r2SCAN predicts that LiErSe$_2$ (R$\bar{3}$m, rhombohedral) has an electronic part of the relative permittivity (ε$_{el}$) of 6.03, an ionic permittivity of 12.6, a refractive index of 2.45, a birefringence of 0.227, an electronic zero-frequency reflectivity R(0) of 0.177 and an electronic part of the polarisability (α$_{el}$) of 13.5 Å³ per formula unit.
r2SCAN with HSE06 band edges gives Cr on Ge's site in BaGeF6 (R-3m) (in the growth that favours it most) (remark: Its formation energy is below zero at every Fermi level, so either the crystal takes up this defect in bulk, or a competing phase that would limit it isn't listed) a formation energy E$_f$ of the defect with charge +2 for a Fermi level at the top of the valence band of -2.50 eV, a formation energy E$_f$ of the defect with charge +1 for a Fermi level at the top of the valence band of -2.19 eV, a formation energy E$_f$ of the defect with charge 0 for a Fermi level at the top of the valence band of -0.14 eV, a formation energy E$_f$ of the defect with charge -1 for a Fermi level at the top of the valence band of 4.00 eV, a formation energy E$_f$ of the defect with charge -2 for a Fermi level at the top of the valence band of 12.40 eV and a formation energy E$_f$ of the defect with charge -3 for a Fermi level at the top of the valence band of 19.83 eV.
r2SCAN predicts that tetragonal palladium oxide (100) (P4$_2$/mmc, tetragonal) has a work function φ of 5.62 eV.
r2SCAN+SOC gives valence-band holes in Ag$_2$HgSiSe$_2$S$_2$ (Fmm2, orthorhombic) (remark: The undoped crystal's own electrons and holes change the coefficient by 10 μV/K or more up to 10¹⁸ per cm³ at 600 K and up to 10¹⁹ at 900 K, and the second set's often at heavier doping and lower temperature too. Those values, of which some even have their sign reversed, hang on the gap, and on giving electrons and holes the same relaxation time. r2SCAN usually makes a gap too narrow. HSE06 gives these bands a gap of 1.08 eV) a maximum power factor per unit relaxation time (PF/τ) at 300 K of 8.4 ×10¹⁰ W/(m K² s), a maximum power factor per unit relaxation time (PF/τ) at 600 K of 21 ×10¹⁰ W/(m K² s) and a maximum power factor per unit relaxation time (PF/τ) at 900 K of 35 ×10¹⁰ W/(m K² s).
r2SCAN predicts that Ca$_2$MgCu$_3$Ga$_4$ (P$\bar{4}$m2, tetragonal) has an enthalpy of formation of -0.32 eV/atom.
WC predicts that Rb$_2$AgCl (Cmcm, orthorhombic) (remark: doubtful: it includes the strain energy of another functional's geometry) has an enthalpy of formation of -0.91 eV/atom.
r2SCAN predicts that NbMoPtAl$_5$ (Pmm2, orthorhombic) has a unit cell dimension a of 3.694 Å, a length of lattice vector b of 3.788 Å, a lattice constant c of 8.748 Å, a mass per unit volume of 7.038 g/cm3 and an average nearest-neighbor distance ⟨d$_{NN}$⟩ of 2.654 Å.
r2SCAN predicts that chalcopyrite magnesium silicon nitride (I$\bar{4}$2d, tetragonal) (at 300 K) has an upper cut-off frequency enclosing 50% of the integrated spectral thermal conductivity κ(ω) of 139 cm^-1 and an upper cut-off frequency enclosing 90% of the integrated spectral thermal conductivity κ(ω) of 328 cm^-1.